Calculated properties

LaRuAl4Si2 (P4/mmm) by r²SCAN -> per-atom electron population of the occupied La(5d) states 2.2, La 5d-band center vs. EF (occupied states) -3.20 eV, per-atom electron population of the occupied La(4f) states 0.2, La 4f-band center vs. EF (occupied states) -1.57 eV, per-atom electron population of the occupied Ru(4d) states 7.8, Ru 4d-band center vs. EF (occupied states) -2.56 eV
Rb2KPbCl6 (P21/c) by r2SCAN+rVV10 -> per-atom electron population of the occupied Pb(6p) states 1.5, per-atom electron population of the occupied Cl(3p) states 5.6, occupied Cl 3p band center relative to the valence band maximum -1.97 eV